When tungsten(VI) oxide (space group Pbcn) (+0.5% uniaxial strain along [100]) is calculated with BEEF-vdW, the computed band gap is 1.67 eV. Experiment gives unstrained WO3 (P21/c) a band gap of 2.7 eV (indirect).

We ran HSE06 on Rb3CdNp2O9 (space group P-3m1) and found that its computed band gap is 2.60 eV.

When BaSr2TeO6 (space group R-3) is calculated with HSE06, the computed band gap is 4.99 eV. When BaSr2TeO6 (phase not stated) is measured, the optical gap is 5.17 eV (powder, doped with Dy3+, x = 0.08, diffuse reflectance Tauc plot).

We ran HSE06 on the random-alloy phase of Zr0.938Nb0.062O2 (space group P21/c) and found that its computed band gap is 1.81 eV.